{"compound": "HfMnRu2", "space_group": "P4/mmm", "method": "DFT-r2SCAN", "density of states at the Fermi level [per eV per atom]": 0.45}
{"compound": "SnTi5Si2", "space_group": "#140", "method": "DFT-r2SCAN", "density of states at the Fermi level [per eV per atom]": 0.76}
{"compound": "MgIr4Zn2Sn", "space_group": "P4/mmm", "method": "DFT-r2SCAN", "density of states at the Fermi level [per eV per atom]": 0.23}
{"compound": "Ca12PdZn6", "space_group": "Im-3", "method": "DFT-r2SCAN", "density of states at the Fermi level [per eV per atom]": 0.83}
{"compound": "Cu3Pt4Ni2", "space_group": "#12", "method": "DFT-r2SCAN", "density of states at the Fermi level [per eV per atom]": 0.62}
{"compound": "NiCoZr6", "space_group": "#38", "method": "DFT-r2SCAN", "density of states at the Fermi level [per eV per atom]": 0.95}
{"compound": "GaAu3Mg4", "space_group": "#123", "method": "DFT-r2SCAN", "density of states at the Fermi level [per eV per atom]": 0.29}
{"compound": "PdNb2Ti3", "space_group": "#123", "method": "DFT-r2SCAN", "density of states at the Fermi level [per eV per atom]": 1.03}
{"compound": "Ga4Pd2IrSr", "space_group": "#166", "method": "DFT-r2SCAN", "density of states at the Fermi level [per eV per atom]": 0.46}
{"compound": "AlCrTaC", "space_group": "#186", "method": "DFT-r2SCAN", "density of states at the Fermi level [per eV per atom]": 0.34}
{"compound": "Zr2Ti2N3", "space_group": "C2/m", "method": "DFT-r2SCAN", "density of states at the Fermi level [per eV per atom]": 0.47}
{"compound": "Al11RuSr", "space_group": "#12", "method": "DFT-r2SCAN", "density of states at the Fermi level [per eV per atom]": 0.38}
{"compound": "Al2Ga7Mg2", "space_group": "#2", "method": "DFT-r2SCAN", "density of states at the Fermi level [per eV per atom]": 0.35}
{"compound": "Ba3Ga5", "space_group": "Cmcm", "method": "DFT-r2SCAN", "density of states at the Fermi level [per eV per atom]": 0.44}
{"compound": "Au5Cu2Si", "space_group": "#63", "method": "DFT-r2SCAN", "density of states at the Fermi level [per eV per atom]": 0.25}
{"compound": "ordered Hf0.75Ti0.25Ir3", "space_group": "#123", "method": "DFT-r2SCAN", "density of states at the Fermi level [per eV per atom]": 0.67}